At the r2SCAN+rVV10 level, PbBi3 in P-3m1, no. 164 shows a cell volume V (24 atoms) of 833.0 Å³.